DFT results

## As16S17 (P1), wavelength: 355, thickness: 2000, diameter: 50, bias: 3, gap: HSE06, bands: semilocal
HSE06, with r²SCAN's spin-orbit correction results
computed absorber energy bandgap (Eg) in the photodiode: 2.32 eV

## Li2PbCeBr8 (P-1)
r²SCAN+rVV10 results
atomic volume: 31 Å³/atom

## AlBaGaO4 (C2)
r2SCAN meta-GGA results
slope of Eg versus pressure: 50.0 meV/GPa
computed hydrostatic deformation potential of the gap (dE_g/dlnV): -3.89 eV
computed V(∂Eg^dir/∂V): -3.89 eV
bulk modulus: 77.8 GPa

## Cr2O6ScV (R3)
r²SCAN+U results
mass-specific isochoric heat capacity at 298 K: 0.618 J/g·K

## In3Mg3Rh2Zn (P-62m)
r2SCAN meta-GGA results
spectral width of the indefinite-permittivity range: 0.00 eV
⟨ε2^inter⟩ (800–2500 nm): 48

## N4Pu2Th (Cmcm)
r2SCAN meta-GGA results
⟨q_Bader⟩(Th): 2.40 e
⟨q_Bader⟩(Pu): 2.01 e
⟨q_Bader⟩(N): -1.60 e

## CoHfO6Sn (P21212)
r²SCAN+U+rVV10 results
net spin moment: 0.0 μB per atom

## LiV2O5 (Pmn21)
r²SCAN+U and HSE06 results
optical permittivity ε_opt: 4.11
ε_ion: 7.63
real part of the refractive index: 2.03
refractive index anisotropy (Δn): 0.356
optical reflectivity at photon energies below Eg: 0.115
electronic polarizability αe: 11.5 Å³ per formula unit